manganese(IV) selenite [P2₁/c] by r2SCAN+U → electron effective mass for density of states calculations 2.4 m_0, NC (300 K) 9.5e+19 cm^-3, separation between the lowest conduction band and the next one of the same spin 0.00 eV, spin splitting between the conduction band edges 0.89 eV, hole mass 3.4 m_0, hole DOS effective mass 3.3 m_0
Sr2MnTe2F2 [P-4m2] by r2SCAN → pressure derivative of the band gap -7.0 meV/GPa, calculated band gap volume deformation potential 0.33 eV, calculated volume deformation potential of the minimum direct band gap 0.25 eV, d ln M/d ln V 0.20, bulk modulus 47.1 GPa